crystal  space group  system  functional  volume per atom [Å3/atom]
MnFeAu4Ga2  P4/mmm  -  GGA-PBEsol  15.5
Pd5Te  C2/m  -  r²SCAN  16.1
ZrNb2ReS8  P3m1  under biaxial strain of +0.8% in the (0001) plane  rVV10  20.6
Zr6Co2Ir  Immm  -  r²SCAN  19.0
Zn5S2Se2Te  P-1  -  GGA-PBEsol  18.7
Y3InN  Pm-3m  under biaxial strain of +2.25% in the (001) plane  HSE  22.9
Al5NP3As  R3m  -  MACE-MPA-0 (machine-learned potential)  19.1
SrLi2GeS2Se2  C2  -2% biaxial strain in the (001) plane  GGA-PBEsol  21.4